| Formula | Symmetry | Functional | Cell volume V [Å³] | Number of atoms in the cell |
|---|---|---|---|---|
| K$_2$CdThTe$_4$ | #10 | PBEsol | 281.6 | 8 |